Calculated properties

BaMgS2 (P212121) by r²SCAN → volume of the unit cell (16 atoms) 458.1 Å³
ThSi2As4 (Cccm) by r²SCAN → volume of the unit cell 665.0 Å³, number of atoms in the cell 28, volume per atom 23.75 Å³
Hf3SnO8 (P-4m2) by MACE-MPA-0 (machine-learned potential) → volume of the unit cell 136.2 Å³, number of atoms in the cell 12
GaSc2Au (Fm-3m) by LDA → volume of the unit cell 289.6 Å³, number of atoms in the cell 16
Ca2GeSiN4 (I-42m) by r²SCAN → volume of the unit cell 209.4 Å³, number of formula units Z 2
Au5Ag (P-6m2) by HSE06 → volume of the unit cell 105.9 Å³, number of atoms in the cell 6
rutile PdO2 by r²SCAN → volume of the unit cell 64.14 Å³, number of formula units Z 2
β-Zn2P2O7 (C2/m) by r²SCAN → volume of the unit cell 236.6 Å³, number of formula units Z 2, volume per atom 10.75 Å³
NbSe2Br2 (C2/m) by SevenNet-l3i5+D3(BJ) (machine-learned potential) → volume of the unit cell 511.7 Å³, number of formula units Z 4
Ca3PN3 (P4/mmm) by HSE06 → volume of the unit cell (Z = 1) 108.3 Å³
Al7P4As3 (R3m) by LDA → volume of the unit cell (hexagonal axes) 880.7 Å³, number of formula units Z 3
AcAlRuO6 (P-31c) by r²SCAN → volume of the unit cell (18 atoms) 237.4 Å³